First-principles data

[DFT (r2SCAN)] GaV3O9 (C2/c, no. 15): volume per atom = 15.0 Å^3/atom
[HSE06 + SOC] Mg2ZnO3 (Cmc21, no. 36), electron transport: maximum power factor per unit relaxation time (PF/τ) at 300 K = 2.4 ×10¹⁰ W/(m K² s), maximum power factor per unit relaxation time (PF/τ) at 600 K = 6.8 ×10¹⁰ W/(m K² s), maximum power factor per unit relaxation time (PF/τ) at 900 K = 12 ×10¹⁰ W/(m K² s)
[DFT (r2SCAN)] Y2MgAu2 (P4/mbm, no. 127): hyperbolic bandwidth = 0.00 eV, average interband contribution to Im(ε) in the 800–2500 nm range = 35
[r2SCAN+rVV10] Pb2HgO2Cl2 (C2/m, no. 12) (remark: without LO-TO splitting): ω_max(Γ) = 560 cm⁻¹
[r2SCAN+rVV10] C5H7AgO2 (P21/c): Ag 4d PDOS per atom integrated over occupied states = 9.8, centre of gravity of the occupied Ag 4d states with respect to the top of the valence band = -2.17 eV, H 1s PDOS per atom integrated over occupied states = 0.6, centre of gravity of the occupied H 1s states with respect to the top of the valence band = -5.41 eV, C 2p PDOS per atom integrated over occupied states = 2.7, centre of gravity of the occupied C 2p states with respect to the top of the valence band = -5.37 eV
[DFT (r2SCAN)] CaAg2Al5 (Immm, no. 71): unscreened Drude plasma frequency ħω_p = 5.51 eV, lowest of the three principal unscreened plasma energies = 4.82 eV, lowest plasmon energy ħω_pl = 13.68 eV, plasmonic quality factor −ε1/ε2 at 633 nm = 0.01, solar absorptivity of the opaque material = 36 %, visible light transmission (VLT) through a 10 nm film = 12 %
[DFT (r2SCAN)] Mn3Fe2RhAs3 (Amm2, no. 38): ⟨V_Bader⟩(Mn) = 11.1 Å³, ⟨V_Bader⟩(Fe) = 11.9 Å³, ⟨V_Bader⟩(Rh) = 16.6 Å³, ⟨V_Bader⟩(As) = 17.2 Å³
[r2SCAN+rVV10] KAuPaTe4 (P21/m, no. 11): ⟨V_Bader⟩(K) = 22.1 Å³, ⟨V_Bader⟩(Au) = 25.3 Å³, ⟨V_Bader⟩(Pa) = 22.0 Å³, ⟨V_Bader⟩(Te) = 37.2 Å³
[DFT (PBEsol)] Li2MgZnH6 (R3): direction-averaged optical dielectric constant = 5.082, long-wavelength index of refraction (isotropic average) = 2.254, ne − no = 0.039
[AM05] SnSeTe (Pnma, no. 62), Bi atom occupying a Sn lattice site (Bi_Sn), 1 out of 8: average DOS within approximately ±0.4 eV of the Fermi level = 0.297 states/eV per atom
[r2SCAN+rVV10] C32H20Cu2Mo4N4O17 (P-1, no. 2): C24 = 9.1 GPa, C25 = -4.4 GPa, C26 = -5.2 GPa, C34 = 1.3 GPa, C35 = -4.9 GPa, C36 = -0.1 GPa
[r2SCAN+rVV10] hexagonal NbSe2(0001)/orthorhombic AlGaN2(010) [wurtzite (10-10)] interface: minimum atom–atom distance between film and substrate = 2.38 Å, interface dipole (ID) = 0.759 eV